r2SCAN with HSE06 band edges gives a film of VPt₃ on c-BN(110) (remark: this method failed its lab check) an electron barrier height of 3.25 eV and a hole barrier height of 2.54 eV. r2SCAN meta-GGA predicts that LaCuZn₁₂ [Fm3̄c, No. 226] (spin-orbit: if heavy) has a ρph(300 K) along the best-conducting direction (r2SCAN, SOC-corrected where applicable) of 14.72 μΩ cm, a r2SCAN electrical resistivity anisotropy ratio (max/min, including any SOC correction) of 1.00, a phonon-limited electrical resistivity at 77 K from the Ziman formula of 2.50 μΩ cm, a (1/ρ)(dρ/dT) of the phonon-limited resistivity at room temperature in r2SCAN with any SOC correction of 0.356 % per K, an electron Drude lifetime τD at room temperature from r2SCAN, with spin–orbit correction if any of 26.9 fs and a plasma frequency (r2SCAN, with any SOC correction) of 3.52 eV.